DFT results

Within SevenNet-0+D3(BJ) (machine-learned potential), ZrS3 [P21/m] is found to have a volume of the conventional unit cell (Z = 2) of 160.0 Å³.
Within hybrid DFT (HSE06), Ba2BiInS5 [Cmc21] is found to have a volume of the conventional unit cell of 995.4 Å³ and a number of formula units Z of 4.